Computed values

[r²SCAN] CuFe2InSe4 [I-42m]: Cu 3d orbital occupancy per atom = 9.8, centre of gravity of the occupied Cu 3d states with respect to the top of the valence band = -2.05 eV, Fe 3d orbital occupancy per atom = 6.4, centre of gravity of the occupied Fe 3d states with respect to the top of the valence band = -3.31 eV, In 5s orbital occupancy per atom = 1.1, centre of gravity of the occupied In 5s states with respect to the top of the valence band = -6.77 eV
[r²SCAN] RbV2SbO8 [Pnma]: Rb 4p orbital occupancy per atom = 6.0, centre of gravity of the occupied Rb 4p states with respect to the top of the valence band = -7.87 eV, V 3d orbital occupancy per atom = 2.9, centre of gravity of the occupied V 3d states with respect to the top of the valence band = -2.82 eV, Sb 5s orbital occupancy per atom = 0.6, centre of gravity of the occupied Sb 5s states with respect to the top of the valence band = -7.86 eV
[r²SCAN] Zr2V3Pt [P6_3/mmc]: Zr 4d orbital occupancy per atom = 3.1, Zr 4d-band center vs. E_F (occupied states) = -1.65 eV, V 3d orbital occupancy per atom = 3.9, V 3d-band center vs. E_F (occupied states) = -1.27 eV, Pt 5d orbital occupancy per atom = 8.8, Pt 5d-band center vs. E_F (occupied states) = -4.39 eV
[r²SCAN] Ca6In5Ge [Cmmm]: Ge 4p orbital occupancy per atom = 3.8, Ge 4p-band center vs. E_F (occupied states) = -1.69 eV
[r²SCAN] Sc6CSe5 [C2/m]: Sc 3d orbital occupancy per atom = 1.9, Sc 3d-band center vs. E_F (occupied states) = -3.18 eV, C 2p orbital occupancy per atom = 3.5, C 2p-band center vs. E_F (occupied states) = -3.01 eV, Se 4p orbital occupancy per atom = 4.8, Se 4p-band center vs. E_F (occupied states) = -4.80 eV
[r²SCAN+U+rVV10] Mn5VCl12 [C2/m]: Mn 3d orbital occupancy per atom = 5.2, centre of gravity of the occupied Mn 3d states with respect to the top of the valence band = -3.83 eV, V 3d orbital occupancy per atom = 3.6, centre of gravity of the occupied V 3d states with respect to the top of the valence band = -0.78 eV, Cl 3p orbital occupancy per atom = 5.6, centre of gravity of the occupied Cl 3p states with respect to the top of the valence band = -3.68 eV
[r²SCAN+rVV10] LiCuZrTe3 [C2/m]: Cu 3d orbital occupancy per atom = 9.8, centre of gravity of the occupied Cu 3d states with respect to the top of the valence band = -2.79 eV, Zr 4d orbital occupancy per atom = 2.9, centre of gravity of the occupied Zr 4d states with respect to the top of the valence band = -2.77 eV, Te 5s orbital occupancy per atom = 1.8, centre of gravity of the occupied Te 5s states with respect to the top of the valence band = -11.29 eV
[r²SCAN] ScZrMnSi2 [C2/m]: Sc 3d orbital occupancy per atom = 1.9, Sc 3d-band center vs. E_F (occupied states) = -2.18 eV, Zr 4d orbital occupancy per atom = 3.2, Zr 4d-band center vs. E_F (occupied states) = -1.95 eV, Mn 3d orbital occupancy per atom = 5.8, Mn 3d-band center vs. E_F (occupied states) = -2.79 eV
[r²SCAN] CaMnRhAs2 [I-4m2]: As 4p orbital occupancy per atom = 4.0, As 4p-band center vs. E_F (occupied states) = -4.02 eV
[r²SCAN] HfAl2Ge [I4/mmm]: Ge 4p orbital occupancy per atom = 2.7, Ge 4p-band center vs. E_F (occupied states) = -4.26 eV
[r²SCAN] YRh2IrC [P4/mmm]: C 2p orbital occupancy per atom = 3.2, C 2p-band center vs. E_F (occupied states) = -6.33 eV
[r²SCAN] Co5PdSe8 [F-43m]: Co 3d orbital occupancy per atom = 7.7, Co 3d-band center vs. E_F (occupied states) = -1.85 eV, Pd 4d orbital occupancy per atom = 9.1, Pd 4d-band center vs. E_F (occupied states) = -2.80 eV, Se 4p orbital occupancy per atom = 4.4, Se 4p-band center vs. E_F (occupied states) = -3.87 eV
[r²SCAN+rVV10] KHg(CN)2Cl·H2O [Pnma]: O 2p orbital occupancy per atom = 5.0, centre of gravity of the occupied O 2p states with respect to the top of the valence band = -3.95 eV, N 2p orbital occupancy per atom = 3.6, centre of gravity of the occupied N 2p states with respect to the top of the valence band = -3.33 eV, H 1s orbital occupancy per atom = 0.4, centre of gravity of the occupied H 1s states with respect to the top of the valence band = -7.03 eV
[r²SCAN+rVV10] CdC4O4·2H2O [P2_1/c]: Cd 4d orbital occupancy per atom = 10, centre of gravity of the occupied Cd 4d states with respect to the top of the valence band = -7.26 eV, H 1s orbital occupancy per atom = 0.4, centre of gravity of the occupied H 1s states with respect to the top of the valence band = -8.39 eV, C 2p orbital occupancy per atom = 2.2, centre of gravity of the occupied C 2p states with respect to the top of the valence band = -6.11 eV
[r²SCAN] CaLa3Cu2 [Pmc2_1]: La 5d orbital occupancy per atom = 2.6, La 5d-band center vs. E_F (occupied states) = -1.33 eV, La 4f orbital occupancy per atom = 0.1, La 4f-band center vs. E_F (occupied states) = -1.18 eV, Cu 3d orbital occupancy per atom = 9.7, Cu 3d-band center vs. E_F (occupied states) = -3.12 eV
[r²SCAN+U] PbBi2NiO6 [R3]: Bi 6p orbital occupancy per atom = 1.3, centre of gravity of the occupied Bi 6p states with respect to the top of the valence band = -3.46 eV, Ni 3d orbital occupancy per atom = 8.2, centre of gravity of the occupied Ni 3d states with respect to the top of the valence band = -2.72 eV, O 2p orbital occupancy per atom = 5.0, centre of gravity of the occupied O 2p states with respect to the top of the valence band = -2.54 eV
[r²SCAN+U] K2Cu3ZrF12 [C2]: K 3p orbital occupancy per atom = 6.0, centre of gravity of the occupied K 3p states with respect to the top of the valence band = -11.34 eV, Cu 3d orbital occupancy per atom = 9.1, centre of gravity of the occupied Cu 3d states with respect to the top of the valence band = -2.42 eV, Zr 4d orbital occupancy per atom = 1.5, centre of gravity of the occupied Zr 4d states with respect to the top of the valence band = -3.84 eV
[r²SCAN] barium dioxide (BaO2) [Cmce]: Ba 5p orbital occupancy per atom = 5.9, centre of gravity of the occupied Ba 5p states with respect to the top of the valence band = -11.46 eV, O 2p orbital occupancy per atom = 4.7, centre of gravity of the occupied O 2p states with respect to the top of the valence band = -3.00 eV
[r²SCAN] Ta4C2N [R-3m]: Ta 5d orbital occupancy per atom = 3.5, Ta 5d-band center vs. E_F (occupied states) = -3.84 eV, C 2p orbital occupancy per atom = 3.3, C 2p-band center vs. E_F (occupied states) = -5.52 eV, N 2p orbital occupancy per atom = 4.2, N 2p-band center vs. E_F (occupied states) = -6.27 eV
[r²SCAN+U] Ba4YNp3O12 [C2/m]: Np 5f orbital occupancy per atom = 3.7, centre of gravity of the occupied Np 5f states with respect to the top of the valence band = -1.34 eV, O 2p orbital occupancy per atom = 4.9, centre of gravity of the occupied O 2p states with respect to the top of the valence band = -3.24 eV
[r²SCAN] Y3Al2Sn4 [C2/m]: Sn 5p orbital occupancy per atom = 2.9, Sn 5p-band center vs. E_F (occupied states) = -2.77 eV
[r²SCAN+rVV10] RbTlSiSe2S [C2/m]: Se 4p orbital occupancy per atom = 4.7, centre of gravity of the occupied Se 4p states with respect to the top of the valence band = -1.69 eV, S 3p orbital occupancy per atom = 4.7, centre of gravity of the occupied S 3p states with respect to the top of the valence band = -3.14 eV
[r²SCAN+rVV10] Ba2PaAs3 [C2/m]: Ba 5p orbital occupancy per atom = 6.0, centre of gravity of the occupied Ba 5p states with respect to the top of the valence band = -12.71 eV, Pa 6d orbital occupancy per atom = 2.9, Pa 5f orbital occupancy per atom = 1.6, centre of gravity of the occupied Pa 5f states with respect to the top of the valence band = -0.54 eV, As 4s orbital occupancy per atom = 1.6
[r²SCAN+rVV10] La4GaPS2 [P2/m]: La 5d orbital occupancy per atom = 2.0, La 4f orbital occupancy per atom = 0.1, La 4f-band center vs. E_F (occupied states) = -2.06 eV, Ga 4s orbital occupancy per atom = 1.2, Ga 4s-band center vs. E_F (occupied states) = -5.40 eV, Ga 4p orbital occupancy per atom = 2.1